compound  space group  functional  resistivity times mean free path along worst axis [×10⁻¹⁶ Ω m²]
Pd2MgSi  Cmcm  r2SCAN  18.0